Compound & Symmetry & Theory & max. EO coefficient r$_{ij}$ [pm/V] & (n³r)_max [pm/V] & Maximum n³r/ε with ε along the applied field [pm/V] \\
\hline
Al$_{2}$TeSe$_{2}$ & I4$_{1}$md & r²SCAN and r²SCAN+rVV10 & 0.79 & 9.74 & 1.38 \\
AlPS$_{4}$ & I222 & r²SCAN and r²SCAN+rVV10 & 1.43 & 10.2 & 2.17 \\